- Ca2GaSn2 in P4/mbm: r²SCAN interband imaginary permittivity ε″ at 3 eV 12, interband imaginary permittivity ε″ at 5 eV 6.1
- Cs2BaCu2H6 in C2/m: r²SCAN computed lowest direct bandgap 1.47 eV
- Sr3BiP in Pnma, at 600 K: r2SCAN+rVV10 cubic force at classical thermal amplitudes (% of harmonic) 28, percentage of the inverse lifetime of heat-carrying phonons due to four-phonon collisions 21, percentage of κ_lat carried by phonon coherences 32
- NaTbS2 in R-3m, holes: HSE06 S (600 K, doping 1e+18 cm⁻³) 720 μV K⁻¹, S (600 K, doping 1e+19 cm⁻³) 522 μV K⁻¹, S (600 K, doping 1e+20 cm⁻³) 328 μV K⁻¹, S (600 K, doping 1e+21 cm⁻³) 150 μV K⁻¹